{"formula": "CaInN", "sg": "Cmcm", "xc": "r2SCAN+rVV10", "highest plasma frequency of any direction [eV]": 2.95, "difference between the highest and the lowest plasma frequency [eV]": 2.24}
{"formula": "Sr2Pt2I", "sg": "P6_3/mmc", "xc": "r2SCAN+rVV10", "highest plasma frequency of any direction [eV]": 3.36, "ratio of the middle to the lowest plasma frequency": 2.8}
{"formula": "CsPd2Bi4", "sg": "P4/mmm", "xc": "r2SCAN+rVV10", "highest plasma frequency of any direction [eV]": 5.11, "difference between the highest and the lowest plasma frequency [eV]": 3.61}